Computed values

We ran r2SCAN shifted to the HSE06 gap on BaSr(CN2)Br2 (space group Cm, monoclinic) and found that its onset of direct absorption at 1 per μm is 5.52 eV, its calculated onset above band gap is 0.48 eV, its onset of direct absorption at 10 per μm is 5.62 eV, its direct absorption at 589 nm is 0.00 per μm and its efficiency of an ideal solar cell 0.5 μm thick by direct absorption is 0.0 %.
We ran r2SCAN shifted to the HSE06 gap on Rb3AsF6 (space group R3) and found that its onset of direct absorption at 1 per μm is 6.46 eV, its calculated onset above band gap is 0.00 eV, its onset of direct absorption at 10 per μm is 6.50 eV, its direct absorption at 589 nm is 0.00 per μm and its efficiency of an ideal solar cell 0.5 μm thick by direct absorption is 0.0 %.